Formula  Symmetry  System  Theory  Result
SnCGeSi5  Pmm2, orthorhombic  -  GFN1-xTB (tight binding)  min. optical phonon freq. at Γ (imag. as negative) 52.99 cm-1
Ra2CuScO4  P4/mmm, tetragonal  -  r²SCAN  computed smallest direct gap 2.68 eV; computed SOC-corrected band gap 2.53 eV
MgPt(BO3)2  R-3, rhombohedral  at a temperature of 600 K  r²SCAN  cubic-to-harmonic force ratio in percent at classical thermal displacements 17; percent 4-phonon contribution to τ⁻¹ of heat-carrying phonons 8; percentage of lattice thermal conductivity from wave-like tunnelling 3
K2GeBr4  C2/m  +0.5% biaxial strain in the (001) plane  r²SCAN+D3(BJ)  computed Eg^dir 2.836 eV
Y4HgTe3  Cmmm, orthorhombic  (201) surface plane  r²SCAN+rVV10  E_surf 0.72 J m-2
Cu2NiTi3S8  R-3m, rhombohedral  -  r²SCAN  average atomic basin volume of copper from Bader analysis 13.3 Å³; average atomic basin volume of nickel from Bader analysis 10.3 Å³; average atomic basin volume of titanium from Bader analysis 8.9 Å³; average atomic basin volume of sulfur from Bader analysis 22.7 Å³
Mg2NiSbO6  P2_1/m, monoclinic  -  r²SCAN+U  K0 163 GPa
Ga2Ge3Se  I-4m2, tetragonal  -  r²SCAN+rVV10  net spin moment 0.00 μB/atom